First-principles data

1. TiV3 in P4/nmm, No. 129: r2SCAN unit cell volume 117.7 Å³, number of atoms in the cell 8
2. VCuPd2 in P4/mmm: SevenNet-0 (machine-learned potential) unit cell volume (4 atoms) 56.14 Å³
3. SrRhCoAs2 in I-4m2, No. 119: PBEsol unit cell volume (Z = 2) 184.1 Å³
4. ScGaAl6N8 in C2/m, No. 12: MACE-MPA-0 (machine-learned potential) unit cell volume 289.8 Å³, number of formula units Z 2
5. VWN2 in Pmn2_1, No. 31: PET-OMat-S (machine-learned potential) unit cell volume (8 atoms) 91.49 Å³
6. Co3In2Ge in Cmmm, No. 65: PBEsol unit cell volume (12 atoms) 164.4 Å³, volume per atom 13.70 Å³
7. AgZn2InTe4 in I-42m, No. 121: HSEsol unit cell volume (16 atoms) 484.6 Å³
8. BiGa2AlN4 in C2: PBEsol (remark: doubtful: it relaxed to a cell whose proportions differ from the given one's by over 8%) unit cell volume 208.5 Å³, number of atoms in the cell 16
9. IrB in F-43m: HSE06 unit cell volume (Z = 4) 101.9 Å³, volume per atom 12.74 Å³
10. ilmenite-type ZnTiO3 in R-3, No. 148: PBE0 unit cell volume (hexagonal axes, Z = 6) 309.0 Å³
11. α-LiAlO2: rigid-ion Morse (force field) unit cell volume (hexagonal axes) 95.33 Å³, number of formula units Z 3, volume per atom 7.944 Å³
12. rock-salt KBr in Fm-3m: PBE unit cell volume 301.2 Å³, number of formula units Z 4
13. W6P5N in P-62m: r2SCAN unit cell volume (12 atoms) 165.7 Å³
14. CdF2 in P6_222, No. 180: PET-MAD-S 1.6 (machine-learned potential) unit cell volume 282.9 Å³, number of atoms in the cell 9
15. Ta4Pt in R-3m, No. 166: LDA unit cell volume (hexagonal axes, 15 atoms) 248.4 Å³, volume per atom 16.56 Å³
16. Ti2PbCBi2 in P6_3/mmc, No. 194: r2SCAN unit cell volume (12 atoms) 257.2 Å³, volume per atom 21.43 Å³
17. LiRh in P-6m2: r²SCAN+rVV10 unit cell volume 25.98 Å³, number of formula units Z 1, volume per atom 12.99 Å³
18. CsRbH2Br2Cl2 in C2, No. 5: vdW-DF-cx unit cell volume 478.1 Å³, number of formula units Z 2, volume per atom 29.88 Å³
19. chalcopyrite ZnSnSb2: GAM unit cell volume (Z = 4) 554.4 Å³
20. Bi2I5Br in P1: r²SCAN+D3(BJ) unit cell volume (8 atoms) 339.5 Å³
21. Nb2Te in C2/m, No. 12: r2SCAN unit cell volume (24 atoms) 502.6 Å³
22. Fe3Ni in P4/mmm, No. 123: r2SCAN unit cell volume (4 atoms) 46.32 Å³
23. Fe2Co3Si in Cmmm: r2SCAN unit cell volume (12 atoms) 133.9 Å³
24. Mg2Mn3O8 in R-3m: r²SCAN+U unit cell volume (hexagonal axes) 395.9 Å³, number of atoms in the cell 39
25. TiMn2Ni3Sb3 in Imm2, No. 44: r²SCAN+rVV10 unit cell volume 307.1 Å³, number of formula units Z 2
26. ScB4Sb5 in I-4, No. 82: r2SCAN unit cell volume (Z = 2) 425.2 Å³
27. hcp Cu in P6_3/mmc, No. 194: PBE unit cell volume (2 atoms) 24.02 Å³, volume per atom 12.01 Å³
28. L12 YIn3: r2SCAN unit cell volume (4 atoms) 98.33 Å³, volume per atom 24.58 Å³
29. HfVIr in Cmcm, No. 63: r2SCAN unit cell volume 386.4 Å³, number of atoms in the cell 24
30. In2Al5P3As4 in R3m: PBEsol unit cell volume (hexagonal axes) 974.2 Å³, number of formula units Z 3
31. K3NaNp3Se8 in R-3m, No. 166: r²SCAN+rVV10 unit cell volume (hexagonal axes, Z = 3) 1374 Å³, volume per atom 30.54 Å³
32. Pd4InGaAl4 in C2/m: CHGNet 0.3.0 (machine-learned potential) (remark: doubtful: it relaxed to a cell whose proportions differ from the given one's by over 8%) unit cell volume 344.7 Å³, number of formula units Z 2